{"compound": "CuGeSiTi", "space_group": "P4/nmm", "method": "r2SCAN", "elastic constant (C11) [GPa]": 230, "elastic constant (C12) [GPa]": 96.0, "elastic constant (C13) [GPa]": 84.7, "elastic constant (C33) [GPa]": 201, "elastic constant (C44) [GPa]": 102, "elastic constant (C66) [GPa]": 106}
{"compound": "Bi4CaS7", "space_group": "Cm", "system": "mobile holes (h⁺)", "method": "r²SCAN with spin–orbit coupling", "remark": "The undoped crystal's own electrons and holes change the coefficient by 10 μV/K or more up to 10¹⁹ per cm³ at 900 K, and the second set's often at heavier doping and lower temperature too. Those values, of which some even have their sign reversed, hang on the gap, and on giving electrons and holes the same relaxation time. r2SCAN usually makes a gap too narrow. HSE06 gives these bands a gap of 1.00 eV", "highest power factor over relaxation time (with a coefficient of at least 100 microvolt per K, 300 K) [×10¹⁰ W/(m K² s)]": 11}
{"compound": "LaMg2Ni2", "space_group": "I4/mmm", "method": "r2SCAN", "quadrupole coupling size (Mg) [MHz]": 0.730, "highest NQR line (Mg) [MHz]": 0.219, "field gradient Vzz (Ni) [×10²¹ V/m²]": -2.71, "field gradient's asymmetry (Ni)": 0.00, "quadrupole coupling size (Ni) [MHz]": 10.6, "highest NQR line (Ni) [MHz]": 5.30}
{"compound": "η-CFe3W3", "method": "r2SCAN", "largest atomic moment [μB]": 2.71, "magnetisation [T]": 1.02, "size of the spin polarisation at Fermi level [%]": 6, "lead of parallel spins over the best other order [meV per magnetic atom]": 84}
{"compound": "MgTe", "space_group": "Fm-3m", "system": "+1% biaxial strain in the (001) plane", "method": "PET-OMat-S (machine-learned potential)", "energy relative to the unstrained cell [meV/atom]": 1.618, "mean in-plane stress, positive in tension [GPa]": 0.948}
{"compound": "H9InN2O8P2", "space_group": "Fdd2", "system": "electrons in the conduction band", "method": "r²SCAN with spin–orbit coupling", "Seebeck coefficient at 600 K (doping 1e+18 per cm³) [μV/K]": -484, "Seebeck coefficient at 600 K (doping 1e+19 per cm³) [μV/K]": -289, "Seebeck coefficient at 600 K (doping 1e+20 per cm³) [μV/K]": -117}
{"compound": "Sb2AsS2 (20-1) (C2/m) on SrO2 (001) (I4/mmm)", "method": "r²SCAN+rVV10 with HSE06 band edges", "valence offset (film less substrate) [eV]": 1.97, "conduction offset (film less substrate) [eV]": -2.13}
{"compound": "Ca2MgS4Sc", "space_group": "P2/m", "method": "r2SCAN", "reflectance (450 nm) [%]": 13, "reflectance (550 nm) [%]": 9, "reflectance (633 nm) [%]": 8, "reflectance (650 nm) [%]": 8}
{"compound": "H6Li2O6Pb", "space_group": "P2_1/c", "method": "r2SCAN", "energy above hull [meV/atom]": 0.0, "cohesive energy [eV/atom]": 3.76, "density [g/cm³]": 4.00, "formation energy with spin-orbit coupling [eV/atom]": -1.276}
{"compound": "C2H10AlN", "space_group": "P2_1/c", "method": "r²SCAN+rVV10", "energy above hull [meV/atom]": 267, "cohesive energy [eV/atom]": 3.54, "density [g/cm³]": 0.99}
{"compound": "F6LiPt", "space_group": "R-3", "method": "r2SCAN", "log moment slope with log volume": 0.02, "hydrostatic bulk modulus [GPa]": 23.0}
{"compound": "AgCu5", "space_group": "Cmmm", "method": "r2SCAN", "remark": "without LO-TO splitting", "top optical phonon [cm⁻¹]": 232}
{"compound": "AsP2Sc4Se", "space_group": "P4/mmm", "method": "MACE-MPA-0 (machine-learned potential)", "shear modulus (Hill average) [GPa]": 67.18, "Young's modulus (Hill average) [GPa]": 162.5, "highest zone-centre vibration of the computed cell [cm⁻¹]": 281.9, "energy of mixing from Sc4As3Se and Sc4P3Se in the Pm-3m structure [meV/atom]": 6.743, "Poisson's ratio (Hill average)": 0.209, "longitudinal speed of sound in a polycrystal [km/s]": 6.591}
{"compound": "Al3MgZr2", "space_group": "R-3m", "method": "r2SCAN", "volume [Å³ per atom]": 18.5}
{"compound": "C2H3CuN4S", "space_group": "P21/c", "method": "r²SCAN+rVV10", "elastic constant (C44) [GPa]": 15.7, "elastic constant (C55) [GPa]": 12.9, "elastic constant (C66) [GPa]": 11.2, "elastic constant (C15) [GPa]": -1.4, "elastic constant (C25) [GPa]": -2.7, "elastic constant (C35) [GPa]": -9.9}
{"compound": "ZnBeO2", "space_group": "I-42d", "method": "HSE06", "net moment [μB per atom]": 0.00}